tetragonal AlBaGaS4 (P4/nbm) / SCAN+rVV10 / cell volume V: 354.5 Å³ / number of formula units Z: 2
monoclinic N4SiSnZn2 (Pc) / PBEsol / cell volume V: 187.7 Å³ / number of atoms in the cell: 16
rhombohedral Cd5S4Te (R3m) / r²SCAN+rVV10 / cell volume V (hexagonal axes): 802.8 Å³ / number of formula units Z: 3
Sn2GeSi5 (Imm2) / PET-MAD-S 1.6 (machine-learned potential) / cell volume V: 766.9 Å³ / number of formula units Z: 4 / volume per atom: 23.96 Å³
trigonal Hg2SSeTe2Zn2 (P3m1) / rSCAN / cell volume V: 225.6 Å³ / number of atoms in the cell: 8
monoclinic Cl4KRb2Tl (P2/m) / LDA / cell volume V: 244.1 Å³ / number of atoms in the cell: 8
orthorhombic Fe3Ir (Pmmn) / r2SCAN / cell volume V: 100.2 Å³ / number of atoms in the cell: 8
monoclinic CrCl3·6H2O (C2/c) / r²SCAN+U+rVV10 / cell volume V: 903.8 Å³ / number of formula units Z: 4
In2Pb (C2/m) / PET-MAD-S 1.6 (machine-learned potential) / cell volume V: 336.0 Å³ / number of formula units Z: 4 / volume per atom: 28.00 Å³
SnMo2ReS8 (P3m1) / PBE+D3(BJ) / cell volume V (Z = 1): 221.4 Å³
monoclinic Bi3NdS6 (P2_1/m) / r²SCAN+rVV10 / cell volume V: 512.2 Å³ / number of atoms in the cell: 20 / volume per atom: 25.61 Å³
HfTiGe2Te2 (P4mm) / LDA / cell volume V: 116.4 Å³ / number of formula units Z: 1 / volume per atom: 19.39 Å³